Computed values

* Fe3O4 (Cmcm): r2SCAN+U volume of the conventional unit cell 276.4 Å³, number of formula units Z 4
* C16H22Br6F2As2Sn (P-1): rVV10 volume of the conventional unit cell (Z = 1) 662.8 Å³
* Mo1 Rh2 (Immm): DFT-r2SCAN volume of the conventional unit cell (6 atoms) 85.49 Å³
* B2 Fe3 Zr1 (P6/mmm): MS-B86bl volume of the conventional unit cell 62.97 Å³, number of atoms in the cell 6
* Sn6O (P-31m): DFT-PBEsol volume of the conventional unit cell (Z = 1) 164.7 Å³
* Mg5N2S2 (P-3m1): DFT-r2SCAN volume of the conventional unit cell 142.6 Å³, number of formula units Z 1, volume per atom 15.84 Å³
* Cs2NaScI6 (Fm-3m): DFT-PBEsol volume of the conventional unit cell (Z = 4) 1666 Å³
* Ca1 N4 Si2 Zn1 (I-4): DFT-PBEsol volume of the conventional unit cell 179.2 Å³, number of formula units Z 2
* BST50 (R3m): SevenNet-0+D3(BJ) (machine-learned potential) volume of the conventional unit cell (hexagonal axes) 377.2 Å³, number of atoms in the cell 30, volume per atom 12.57 Å³
* C2 Hf1 Zr1 (R-3m): SevenNet-l3i5 (machine-learned potential) volume of the conventional unit cell (hexagonal axes, 12 atoms) 154.8 Å³, volume per atom 12.90 Å³
* Ga1 In3 Sb2 (P-3m1): DFT-PBEsol volume of the conventional unit cell (6 atoms) 151.3 Å³, volume per atom 25.21 Å³
* In2Ga2AlP5 (Cm): DFT-PBEsol volume of the conventional unit cell 442.5 Å³, number of formula units Z 2
* In1 Zn3 Zr5 (P63/mcm): DFT-r2SCAN volume of the conventional unit cell (Z = 2) 358.2 Å³
* Ta2IrO6 (P-3m1): DFT-PBEsol volume of the conventional unit cell 92.51 Å³, number of formula units Z 1, volume per atom 10.28 Å³
* CrCl2 (Cmc21): r2SCAN+rVV10 volume of the conventional unit cell (Z = 4) 269.2 Å³
* La1 Mo2 O8 Tl1 (I-4): DFT-HSE06 volume of the conventional unit cell 372.5 Å³, number of atoms in the cell 24
* C1 Hg1 Ti2 (R-3m): DFT-PBEsol volume of the conventional unit cell (hexagonal axes, 12 atoms) 172.6 Å³, volume per atom 14.39 Å³
* rock-salt magnesium selenide: PET-OMAD-S (machine-learned potential) volume of the conventional unit cell 161.6 Å³, number of formula units Z 4
* Pt2PdCu3 (P4/mmm): MACE-MPA-0 (machine-learned potential) volume of the conventional unit cell 83.00 Å³, number of atoms in the cell 6
* Al2 Nb3 Ta3 (R32): PET-OMAD-S (machine-learned potential) volume of the conventional unit cell (hexagonal axes) 409.4 Å³, number of atoms in the cell 24, volume per atom 17.06 Å³
* In1 N2 Sc1 (P4/mmm): DFT-PBEsol volume of the conventional unit cell 47.76 Å³, number of atoms in the cell 4, volume per atom 11.94 Å³
* Cu1 Ni1 O12 V4 (C2): r2SCAN+U volume of the conventional unit cell 469.1 Å³, number of atoms in the cell 36
* α-TiAu: vdW-DF volume of the conventional unit cell (Z = 2) 71.48 Å³, volume per atom 17.87 Å³
* Cu2C6N5H4Br (Cc): r2SCAN+rVV10 volume of the conventional unit cell 805.0 Å³, number of atoms in the cell 72